monoclinic TlZn2I5 in C2, #5 by DFT (LDA) (remark: doubtful) → hole effective mass m_h* harmonically averaged over directions 1.171 m₀
rhombohedral NaLuTe2 in R-3m, #166 by TASK → hole effective mass m_h* harmonically averaged over directions 0.378 m₀
triclinic C22H25Br2NO2S2Ge in P-1, #2 by HSE06+D3(BJ) (remark: doubtful) → hole effective mass m_h* harmonically averaged over directions 3.811 m₀
rhombohedral AuAlS2 in R-3m, #166 by DFT-PBEsol → hole effective mass m_h* harmonically averaged over directions 0.600 m₀, G_VRH 30.47 GPa, Young's modulus (Voigt–Reuss–Hill average) 81.77 GPa, stiffness matrix element C11 113.6 GPa, stiffness matrix element C12 38.71 GPa